WO<sub>3</sub> (tungsten trioxide) (P2<sub>1</sub>2<sub>1</sub>2<sub>1</sub>, orthorhombic)
functional: r2SCAN
frequency of the strongest Raman-active phonon: 60 1/cm
percentage contribution of the strongest mode to the total integrated Raman intensity: 19
scattering efficiency of the strongest Raman-active phonon: 4700 ×10⁻⁹ per cm per sr
Raman scattering efficiency integrated over the whole spectrum: 24000 ×10⁻⁹ per cm per sr
average electronic dielectric constant: 5.35
lab value: WO3 (P21/c): electronic permittivity = 5 (300 K)

CaMo<sub>2</sub>O<sub>7</sub> (P2<sub>1</sub>, monoclinic)
functional: r2SCAN
frequency of the strongest Raman-active phonon: 969 1/cm
percentage contribution of the strongest mode to the total integrated Raman intensity: 14
scattering efficiency of the strongest Raman-active phonon: 88 ×10⁻⁹ per cm per sr
Raman scattering efficiency integrated over the whole spectrum: 620 ×10⁻⁹ per cm per sr
average electronic dielectric constant: 2.78

magnesite (magnesium carbonate)
functional: r2SCAN
frequency of the strongest Raman-active phonon: 1104 1/cm
percentage contribution of the strongest mode to the total integrated Raman intensity: 62
scattering efficiency of the strongest Raman-active phonon: 41 ×10⁻⁹ per cm per sr
Raman scattering efficiency integrated over the whole spectrum: 66 ×10⁻⁹ per cm per sr
average electronic dielectric constant: 2.66

ordered GeSe<sub>0.5</sub>S<sub>0.5</sub> (P2<sub>1</sub>/m, monoclinic)
functional: r2SCAN+rVV10 and r2SCAN
frequency of the strongest Raman-active phonon: 191 1/cm
percentage contribution of the strongest mode to the total integrated Raman intensity: 40
scattering efficiency of the strongest Raman-active phonon: 24000 ×10⁻⁹ per cm per sr
Raman scattering efficiency integrated over the whole spectrum: 60000 ×10⁻⁹ per cm per sr
average electronic dielectric constant: 11.80

BaSF6 (C2)
functional: r2SCAN
frequency of the strongest Raman-active phonon: 457 1/cm
percentage contribution of the strongest mode to the total integrated Raman intensity: 17
scattering efficiency of the strongest Raman-active phonon: 52 ×10⁻⁹ per cm per sr
Raman scattering efficiency integrated over the whole spectrum: 310 ×10⁻⁹ per cm per sr
average electronic dielectric constant: 2.43